Computed values

According to DFT (r2SCAN), the (001) surface of CaMg2Ag (space group Cmcm, No. 63) (top layer Mg, then CaAg) has an E_vac − E_F of 3.33 eV.
At the r²SCAN+rVV10 level, hexagonal La (0001) deposited on hexagonal CuS (0001) shows an interface separation energy of 4.56 J/m², a shortest film–substrate distance of 2.83 Å and a contact potential difference Φ(La) − Φ(CuS) of -0.378 eV.
At the TM level, NbRh3 (space group P6_3/mmc, No. 194) shows a D(E) averaged from about 0.2 eV below to about 0.2 eV above E_F of 0.640 states/eV per atom.
According to DFT (r2SCAN), Mg2MnVN4 (space group Pmn2_1, No. 31) has a shear modulus of 46.8 GPa, a tensile modulus of 126 GPa, a Poisson's ratio ν of 0.34, a ρ of 3.72 g/cm3, a modulus of hydrostatic compression of 123 GPa and a universal anisotropy of 2.1.
At the GW (G0W0 from r²SCAN) level, BaCa2MgSi2O8 (space group P-3) shows a computed bandgap energy of 8.12 eV.
According to DFT (r2SCAN), Ca3Ga2Al3 (space group P6_3/mmc, No. 194) has a mean Ca Bader volume of 15.5 Å^3, a mean Ga Bader volume of 35.7 Å^3 and a mean Al Bader volume of 21.0 Å^3.
According to r²SCAN + spin-orbit coupling, electrons in SrYAuTe3 (space group P21/m) (remark: The undoped crystal's own electrons and holes change the coefficient by 10 μV/K or more up to 10¹⁸ per cm³ at 600 K and up to 10¹⁹ at 900 K, and the second set's often at heavier doping and lower temperature too. Those values hang on the gap, and on giving electrons and holes the same relaxation time. r2SCAN usually makes a gap too narrow. HSE06 gives these bands a gap of 0.79 eV) has a Seebeck coefficient α for a doping density of 1e+18/cm³ at 300 K of -392 μV/K, a Seebeck coefficient α for a doping density of 1e+19/cm³ at 300 K of -203 μV/K and a Seebeck coefficient α for a doping density of 1e+20/cm³ at 300 K of -67 μV/K.
According to DFT (PBEsol), BaAl2O4 (space group P6322) (+2.4% uniaxial strain along [0001], other dimensions held) has a total energy per atom referenced to zero strain of 5.196 meV/atom and an applied uniaxial stress (σ > 0 for tension) of 4.921 GPa.
At the DFT (r2SCAN) level, Nb2MoB6 (space group P6/mmm) shows a d ln μ/d ln V of the magnetic moment μ of 4.04 and a modulus of hydrostatic compression of 296 GPa.
At the hybrid DFT (HSE06) level, Ti2NbZn (space group Fm-3m, No. 225) shows a D(E) averaged from about 0.2 eV below to about 0.2 eV above E_F of 0.776 states/eV per atom and an average Fermi velocity of 3.732 10⁵ m/s.
According to r²SCAN+rVV10, strontium gallate (SrGa2O4) (space group P6_322, No. 182) has a total magnetic moment per atom of 0.00 μB per atom.
At the DFT (r2SCAN) level, Pd8Al2S (space group C2/m, No. 12) shows a B_0 of 157 GPa.
At the DFT (r2SCAN) level, TaPd6In (space group P4/mmm, No. 123) (remark: metallic, and in good metals electrons carry most of the heat) shows an electronic contribution to the thermal conductivity at 300 K (Wiedemann–Franz law) of 50 W m-1 K-1, a ratio of bulk to shear moduli (K/G) of 2.27, a longitudinal sound velocity of 4.88 km s⁻¹, a shear sound velocity of 2.57 km s⁻¹, a mean sound speed of 2.88 km s⁻¹, a T_D of 343 K and a minimum lattice contribution to the thermal conductivity of 0.89 W m-1 K-1.
At the MACE-MPA-0 (machine-learned potential) level, Ba3SrAu2O4I2 (space group Cm) shows a mean atomic volume of 28.8 Å³/atom.
According to r²SCAN+rVV10, CsAgPu2S4 (space group Cmcm) has a local magnetic moment on Pu of 4.75 Bohr magnetons.
According to DFT (PBEsol), Ca2PtCuAl4 (space group Amm2) has a B_0 of 66 GPa.